Simulation summary

Task: estimate the DFT (r2SCAN) result for the (031) surface of ScO (space group Pmmn).
Answer: non-dissociative CH4 adsorption energy with the r2SCAN functional -0.13 eV